Simulation summary

Q: What does r2SCAN give for zinc blende BeSe?
A: The mean linear thermal expansion (1000 K) is 10.2 ppm/K and the mean linear thermal expansion (1300 K) is 10.4 ppm/K.

Q: What does r2SCAN give for the Pt-Cu-Au compound PtCuAu₂ (space group R3m)?
A: The mean Bader basin volume (Pt) is 16.9 Å³, the mean Bader basin volume (Cu) is 11.2 Å³ and the mean Bader basin volume (Au) is 17.1 Å³.

Q: What does HSE06 give for Cs2BaCl2Br2 (space group I4/mmm)?
A: The theoretical smallest direct gap is 5.413 eV.

Q: What does r2SCAN give for the Nd-Mn compound NdMn₂ (space group Ama2)?
A: The mean Bader charge (Nd) is 1.04 e and the mean Bader charge (Mn) is -0.52 e.

Task: estimate the HSE06 result for InAl2PAs2 (space group I-4m2) (at 3 GPa).
Answer: theoretical smallest direct gap 2.109 eV

Task: estimate the r2SCAN+rVV10 with HSE06 band edges result for a C dopant on a P site in NaCl-type LaP (in the growth that favours it most) (remark: further charges may be stable).
Answer: formation energy with Fermi level at valence band top (charge +3) 1.83 eV, formation energy with Fermi level at valence band top (charge +2) 1.85 eV, formation energy with Fermi level at valence band top (charge 0) 1.78 eV and formation energy with Fermi level at valence band top (charge -1) 2.06 eV

Task: estimate the Meep, on r2SCAN with the gap of HSE06 result for barium copper oxide (BaCuO₂) (space group Cmcm).
Answer: wire-grid extinction ratio at 248 nm 5.8 dB and wire-grid transmittance at 248 nm 58 %

Q: What does r2SCAN give for scandium platinum aluminum silicide (ScPtAlSi) (space group Cmc2₁)?
A: The interband ε2 (0.5 eV) is 19, the interband ε2 (0.75 eV) is 19, the interband ε2 (1 eV) is 20, the interband ε2 (1.25 eV) is 24, the interband ε2 (1.5 eV) is 27 and the interband ε2 (2 eV) is 22.

Task: estimate the r2SCAN result for Ag₆SbO₆ (space group P3̄1c).
Answer: states at the Fermi level per eV per atom of its element (Ag 4d) 0.33, states at the Fermi level per eV per atom of its element (Sb 5s) 0.006, states at the Fermi level per eV per atom of its element (Sb 5p) 0.028 and states at the Fermi level per eV per atom of its element (O 2p) 0.37

Task: estimate the r2SCAN + spin-orbit coupling result for KSO2Cl (space group P21).
Answer: valence spin splitting 8 meV and conduction spin splitting 2 meV

Task: estimate the r2SCAN result for Hf2RuPd (space group Fm-3m).
Answer: mean Bader basin volume (Hf) 13.6 Å³, mean Bader basin volume (Ru) 22.7 Å³ and mean Bader basin volume (Pd) 20.1 Å³

Task: estimate the HSE06+D3(BJ) result for a neutral vacant Se site (site 3 of 3) in Ga₂In₄Te₃Se₃ (space group P3m1) (36-atom cell).
Answer: theoretical widest gap near the Fermi level 0.688 eV and theoretical gap between filled and empty levels 0.688 eV

Q: What does PBEsol give for calcium tantalum oxide (Ca₃Ta₂O₈) (space group R3̄m)?
A: The lowest optical phonon at the zone centre (negative if imaginary) is -83.39 cm⁻¹, the mean electronic relative permittivity is 3.692, the long-wavelength refractive index (mean over directions) is 1.921 and the birefringence (extraordinary less ordinary index) is 0.042.

Q: What does r2SCAN+U give for strontium iron tungsten oxide (Sr₂FeWO₆) (space group P1̄)?
A: The electron mass (along a) is 1.0 m_e, the electron mass (at 7° from b) is 3.4 m_e and the electron mass (at 7° from the normal to the ab plane) is 16 m_e.

Task: estimate the PBEsol result for OsRuFe2P8 (space group C2/m).
Answer: lowest optical phonon at the zone centre (negative if imaginary) 124.3 cm⁻¹

Q: What does r2SCAN+U give for rubidium lead plutonium bromide (Rb₂PbPuBr₈) (space group P2/m)?
A: The nearest neighbours (Pu–Br) is 2.74 Å, the nearest neighbours (Pb–Br) is 2.91 Å and the nearest neighbours (Rb–Br) is 3.30 Å.

Task: estimate the r2SCAN result for the Y-Pd-Cu compound Y₄Pd₃Cu (space group Pmm2).
Answer: density of states within about 0.4 eV of the Fermi level 0.645 states/eV per atom

Q: What does r2SCAN with HSE06 band edges give for an Er dopant on a Sr site in SrGeO₃ (space group P1̄) (site 2i at 0.42 0.85 0.34, in the growth that favours it most)?
A: The formation energy with Fermi level at valence band top (charge +1) is -2.94 eV and the formation energy with Fermi level at valence band top (charge -1) is 5.80 eV.

Q: What does r2SCAN give for ordered Mg₀.₅Zn₄.₅Ag (space group R3̄m)?
A: The interband ε2 (3 eV) is 16 and the interband ε2 (5 eV) is 2.9.

Task: estimate the r2SCAN+U result for BaMn₂O₉P₂ (space group C2).
Answer: magnetisation 0.50 T

Q: What does r2SCAN+rVV10 shifted to the HSE06 gap give for TiSn2Se6 (space group C2/m)?
A: The refractive index at long wavelengths is 3.37, the electronic permittivity is 11.4, the refractive index at 589 nm is 3.09, the birefringence at long wavelengths is 0.682, the birefringence at 589 nm is 0.456 and the onset of direct absorption at 1 per μm is 1.22 eV.

Q: What does r2SCAN with HSE06 band edges give for a vacant Al site in Al₅C₃N (space group P6₃mc) (site 2b at 1/3 2/3 0.89) (remark: further charges may be stable)?
A: The unpaired electrons (charge -2) is 1 and the unpaired electrons (charge -3) is 0.00.

Q: What does HSE06 give for the (110) surface plane of Ti-Ru-Cu compound Ti₃Ru₂Cu (space group P4/mmm) (8.6 Å film)?
A: The theoretical band gap is 0.00 eV.

Q: What does r2SCAN+rVV10 give for the (100) surface plane of orthorhombic BiSbSe₃ (space group Pnma)?
A: The surface energy is 0.23 J/m2.

Q: What does r2SCAN+U give for Ca₈Ni₁₅SiO₄₀ (space group Pm) (remark: the magnetic order is undecided)?
A: The magnetic moment is 0.03 μB/atom.

Task: estimate the r2SCAN result for rubidium silver molybdenum oxide (Rb₃AgMo₂O₈) (space group P3̄m1).
Answer: electron effective mass 5.90 m_e

Task: estimate the r2SCAN result for strontium yttrium platinum phosphide (SrYPt₂P₂) (space group P3̄m1).
Answer: field gradient Vzz (Sr) -3.01 ×10²¹ V/m², field gradient's asymmetry (Sr) 0.00, quadrupole coupling size (Sr) 22.2 MHz, highest NQR line (Sr) 3.70 MHz, field gradient Vzz (Y) -1.16 ×10²¹ V/m² and field gradient's asymmetry (Y) 0.00

Q: What does r2SCAN give for wolframite-type TaScO₄ (at 300 K)?
A: The lattice thermal conductivity is 9.4 W/(m K), the isotopically pure lattice thermal conductivity is 9.5 W/(m K), the lattice thermal conductivity in 100 nm grains is 6.1 W/(m K), the lattice thermal diffusivity is 3.6 mm²/s, the isochoric heat capacity is 2.66 MJ/(m³ K) and the heat capacity weighted anharmonic linewidth percent of frequency is 1.6.

Task: estimate the r2SCAN result for manganese iron nickel nitride (MnFe₂NiN) (space group P4/mmm).
Answer: site moments (Mn) 3.08 μB, site moments (Fe) 2.63 μB and site moments (Ni) 0.84 μB

Task: estimate the r2SCAN result for ScZrAgIn (space group F-43m).
Answer: reflectance (450 nm) 42 %, reflectance (550 nm) 47 %, reflectance (633 nm) 47 % and reflectance (650 nm) 48 %

Task: estimate the r2SCAN result for zinc tin oxide (Zn₂Sn₃O₈) (space group C2/m).
Answer: volume 12.3 Å³/atom

Task: estimate the r2SCAN+rVV10 result for Ba3SnTe4 (space group P4/mmm).
Answer: theoretical least direct gap 1.16 eV and theoretical band gap with spin-orbit coupling 1.02 eV